Within PBEsol+DMFT, AlMn<sub>3</sub>Ta<sub>2</sub> in P4/mmm is found to have a Sommerfeld coefficient of 44.490 mJ/(mol K²).
VHfSe<sub>3</sub>Te in Pm was studied in PBEsol+DMFT, where its Sommerfeld coefficient equals 39.300 mJ/(mol K²).
Within PBEsol+DMFT, In<sub>2</sub>CoZr<sub>3</sub>Hf<sub>3</sub> in P-62m is found to have a Sommerfeld coefficient of 34.398 mJ/(mol K²).
ZnIr<sub>2</sub>Co in P4mm was studied in PBEsol+DMFT, where its Sommerfeld coefficient equals 16.720 mJ/(mol K²).
Within PBEsol+DMFT, In<sub>2</sub>Ni<sub>2</sub>Sb in P-3m1 is found to have a Sommerfeld coefficient of 7.640 mJ/(mol K²).
Within PBEsol+DMFT, Nb2AgTe4 in P3m1 is found to have a Sommerfeld coefficient of 11.508 mJ/(mol K²).
Co<sub>5</sub>NiTi in P4/mmm (with the lattice vectors of TiNiPt<sub>5</sub>) was studied in PBEsol+DMFT, where its Sommerfeld coefficient equals 403.48 mJ/(mol K²).
Co<sub>2</sub>Ir<sub>3</sub>Ru<sub>2</sub> in C2/m was studied in PBEsol+DMFT, where its Sommerfeld coefficient equals 32.053 mJ/(mol K²).